First-principles data

compound	symmetry	theory	spin magnetic moment of V [μB]
V5Si3	I4/mcm	r²SCAN+D3	0.00